Compound, Symmetry, System, Functional, Remark, Result
BaCa2(CO3)2F2, Cmcm, "O vacancy, site 16h at 0.2 0.16 0.13, in the growth that favours it most", r²SCAN with HSE06 band edges, further charges may be stable, formation energy at the VBM for charge state +2 -2.54 eV; formation energy at the VBM for charge state +1 -0.76 eV; formation energy at the VBM for charge state 0 1.87 eV
tetragonal MgBa2Si2O7, -, "substitutional phosphorus on the silicon site, in the growth that favours it most", r²SCAN with HSE06 band edges, further charges may be stable, formation energy at the VBM for charge state +1 -3.19 eV; formation energy at the VBM for charge state -1 7.27 eV